Crystal; Symmetry; System; Method; Remark; Result
barium copper nickel oxide Ba2CuNiO4; C2/m, No. 12; -2% (001) biaxial strain; SevenNet-l3i5+D3(BJ) (machine-learned potential); -; "E(ε) − E(0) 7.161 meV/atom; ⟨σ∥⟩ (tension positive) -3.706 GPa"
UHICl; R3m, No. 160; -; r2SCAN+rVV10; -; magnitude of the U spin magnetic moment with spin-orbit coupling 2.21 μB
Cd3Hg2SSe4; R3m, No. 160; -; PET-MAD-S 1.6 (machine-learned potential); -; formation energy per atom -0.6 eV/atom
intermetallic Mg2CdPd3Zn2; Immm, No. 71; -; PET-MAD-S 1.6 (machine-learned potential); -; bulk modulus B0 96 GPa
P-6m2 MoP(10-11) on P212121 Ag2SiO3(011); -; -; r2SCAN+rVV10; this method failed a lab check: work of separation; work of separation 2.30 J/m^2
tungsten vanadium carbide WVC; P-3m1, No. 164; -; PBEsol; -; room-temperature resistivity 11 uOhm cm
PbPa2O6; P-3m1; -; r²SCAN; -; "largest phonon frequency in the Brillouin zone 686 1/cm; phonon band center 285 1/cm; TD derived from the average phonon frequency 547 K; width of the largest phonon bandgap 18 1/cm; vibrational energy at 0 K 53.1 meV/atom; constant-volume specific heat (Cv, 298 K) 0.243 J g⁻¹ K⁻¹"
CuMn3Po4; I-42m, No. 121; -; r²SCAN; -; magnetisation μ_0M computed with the r²SCAN functional 0.62 T
lithium lanthanum uranium sulfide LiLa2US6; P2_1/c, No. 14; -; r2SCAN shifted to the HSE06 gap; -; "long-wavelength refractive index 2.45; high-frequency dielectric constant 6.00; real part of the complex refractive index at 589 nm 2.58; optical anisotropy Δn in the long-wavelength limit 0.040; birefringence Δn at 589 nm 0.044; νd 14"
TlNpBr5; C2/c; -; r2SCAN+U; -; "spin splitting between the valence band edges 0.23 eV; opposite-spin conduction band edge above the CBM 0.92 eV"
YGe/3C-SiC(100) metal-semiconductor junction; -; -; r2SCAN with HSE06 band edges; this method failed its lab check; "n-type barrier height 0.50 eV; p-type barrier height 1.72 eV"
palladium hafnium fluoride Pd2HfF8; C2/m, No. 12; -; r²SCAN; -; "calculated change in the smallest direct energy gap per unit volumetric strain -0.06 eV; logarithmic derivative of the magnetic moment with respect to volume 0.04; bulk modulus 34.2 GPa"